First-principles data

- GeSi2Te6 in #15: r2SCAN+rVV10 lattice thermal conductivity κa at 300 K from r2SCAN BTE calculations 1.10 W/(m·K), lattice thermal conductivity along the b axis at 300 K (BTE, r2SCAN) 0.79 W/(m·K), c-axis lattice thermal conductivity at 300 K from the Boltzmann transport equation with r2SCAN 0.86 W/(m·K), Λ at κ_cum/κL = 0.5 (r2SCAN phonon BTE, 300 K) 21.2 nm, isotopically pure average lattice thermal conductivity at 300 K (r2SCAN, BTE) 0.93 W/(m·K), relative weight of four-phonon processes in the scattering of heat-conducting phonons at 300 K (r2SCAN Boltzmann transport) 10.9 %